First-principles data

DFT (LDA) gives Po3Se2S4 [P1] (remark: doubtful: it relaxed to a cell whose proportions differ from the given one's by over 8%) a bulk modulus of 42 GPa. DFT-r2SCAN predicts that CaLa₆Mg₂ [C2/m, no. 12] has a bulk modulus of 26 GPa. SevenNet-0 (machine-learned potential) predicts that Ti3Pd3GeSi2 [Imm2] has a bulk modulus of 131 GPa. PET-OMat-S (machine-learned potential) predicts that Ru₃AgCo₃ [R3m, no. 160] has a bulk modulus of 192 GPa. DFT-r2SCAN gives Ti₃TaNb [C2/m, no. 12] a bulk modulus of 130 GPa. DFT-r2SCAN predicts that Al₄GeO₈ [C2/m, no. 12] has a bulk modulus of 193 GPa. DFT-r2SCAN gives MnTiNbN₂ [P4/nmm, no. 129] a bulk modulus of 228 GPa. DFT-r2SCAN gives ScPtAs [F4̄3m, no. 216] a bulk modulus of 130 GPa. DFT-r2SCAN gives HoCd₂ [P6/mmm, no. 191] a bulk modulus of 64 GPa. DFT-PBEsol gives Nb₂V₂CN₃ [Pm, no. 6] a bulk modulus of 273 GPa. DFT-PBEsol predicts that La₄In₂O [I4/mmm, no. 139] has a bulk modulus of 57 GPa. DFT-r2SCAN predicts that Ti₅Al [P6̄2m, no. 189] has a bulk modulus of 120 GPa. r2SCAN+U predicts that Mn4(SeO3)3(TeO3) [Pm] has a bulk modulus of 86 GPa. DFT-r2SCAN gives Mn₄Ni₄GeSi₃ [Pm, no. 6] a bulk modulus of 146 GPa. DFT-r2SCAN gives Sr₂ZnGe₂OS₆ [P4̄2₁m, no. 113] a bulk modulus of 50 GPa. DFT-r2SCAN predicts that Zr2CoGa8 [P4/mmm] has a bulk modulus of 112 GPa.